crystal	space group	method	result	expt.
SnIn4Ca3	Cmcm, orthorhombic	r2SCAN	shear modulus 21.9 GPa; Young's modulus 55.9 GPa; Poisson ratio 0.28; density 5.13 g/cm³; hydrostatic bulk modulus 42.3 GPa; universal anisotropy index 0.18	-
Sr5Si7	P-62m	r2SCAN+rVV10	shear modulus 32 GPa; Young's modulus 80 GPa	-
Ni2ScSi2	I4/mmm, tetragonal	r2SCAN	shear modulus 67.9 GPa; Young's modulus 178 GPa; Poisson ratio 0.31; density 5.29 g/cm³; hydrostatic bulk modulus 154 GPa; universal anisotropy index 0.29	-
zvyagintsevite (PbPd3)	-	r2SCAN	shear modulus 49.8 GPa; Young's modulus 134 GPa; Poisson ratio 0.35; density 13 g/cm³; hydrostatic bulk modulus 146 GPa; universal anisotropy index 0.26	density = 13.32 g/cm³ (zvyagintsevite)
Sc2GeO5	P21/c, monoclinic	r2SCAN	shear modulus 69 GPa; Young's modulus 178 GPa	-
KLiF2	C2/c	r2SCAN	shear modulus 16 GPa; Young's modulus 42 GPa	-
VTe2	R3m, rhombohedral	r2SCAN+rVV10	shear modulus 17.9 GPa; Young's modulus 45.5 GPa; Poisson ratio 0.27; density 6.49 g/cm³; hydrostatic bulk modulus 26.4 GPa; universal anisotropy index 2.1	-
InMnAgTe3	Cm, monoclinic	r2SCAN+rVV10	shear modulus 12.5 GPa; Young's modulus 34.2 GPa; Poisson ratio 0.37; density 5.62 g/cm³; hydrostatic bulk modulus 43.2 GPa; universal anisotropy index 0.97	-
KSi2O3N	P6322	r2SCAN	shear modulus 54 GPa; Young's modulus 131 GPa	-
LaSbO4	P21/c, monoclinic	r2SCAN	shear modulus 45.1 GPa; Young's modulus 114 GPa; Poisson ratio 0.27; density 6.06 g/cm³; hydrostatic bulk modulus 67.1 GPa; universal anisotropy index 1.4	-
CoRe5	Cmmm, orthorhombic	r2SCAN	shear modulus 168 GPa; Young's modulus 436 GPa	-
NaP5	Pnma, orthorhombic	r2SCAN	shear modulus 22.2 GPa; Young's modulus 56.4 GPa; Poisson ratio 0.27; density 2.33 g/cm³; hydrostatic bulk modulus 37.9 GPa; universal anisotropy index 2.3	-
Ga4PdIr3Sr2	P-4m2, tetragonal	r2SCAN	shear modulus 36.1 GPa; Young's modulus 98.3 GPa; Poisson ratio 0.36; density 9.87 g/cm³; hydrostatic bulk modulus 116 GPa; universal anisotropy index 0.32	-
GaSr2	Pnma, orthorhombic	PBEsol	shear modulus 11 GPa; Young's modulus 29 GPa	-
Zn2AuY	Cmcm, orthorhombic	r2SCAN	shear modulus 32.0 GPa; Young's modulus 86.4 GPa; Poisson ratio 0.35; density 9.22 g/cm³; hydrostatic bulk modulus 94.4 GPa; universal anisotropy index 0.99	-
Ga2BiSe4	P4/nnc, tetragonal	r2SCAN+rVV10	shear modulus 20.6 GPa; Young's modulus 48.8 GPa; Poisson ratio 0.19; density 5.85 g/cm³; hydrostatic bulk modulus 24.9 GPa; universal anisotropy index 0.47	-
SrLaGaO4	I4mm	r2SCAN	shear modulus 79.1 GPa; Young's modulus 203 GPa; Poisson ratio 0.28; density 6.42 g/cm³; hydrostatic bulk modulus 155 GPa; universal anisotropy index 0.13	SrLaGaO4 (K2NiF4 type, I4/mmm): density = 6.388 g/cm³
Ag3Ca4Ge	R-3m, rhombohedral	r2SCAN	shear modulus 24.4 GPa; Young's modulus 61.6 GPa; Poisson ratio 0.26; density 4.71 g/cm³; hydrostatic bulk modulus 43.4 GPa; universal anisotropy index 0.25	-
AlZn2LaSi	Imm2, orthorhombic	r2SCAN	shear modulus 54.3 GPa; Young's modulus 134 GPa; Poisson ratio 0.24; density 5.66 g/cm³; hydrostatic bulk modulus 84.3 GPa; universal anisotropy index 0.21	-
AlSc3C2OF2	P63mc, hexagonal	r2SCAN	shear modulus 79 GPa; Young's modulus 193 GPa	-
Fe7Hf2	C2/m, monoclinic	r2SCAN	shear modulus 72 GPa	-
Ti5Ge2As2	Cmce, orthorhombic	r2SCAN	shear modulus 64.2 GPa; Young's modulus 167 GPa; Poisson ratio 0.30; density 6.09 g/cm³; hydrostatic bulk modulus 138 GPa; universal anisotropy index 2.2	-
V2TiO4	Pnma, orthorhombic	r2SCAN+U	shear modulus 55 GPa; Young's modulus 144 GPa	-
VLaKO4	P4/nmm, tetragonal	r2SCAN	shear modulus 45 GPa; Young's modulus 117 GPa	-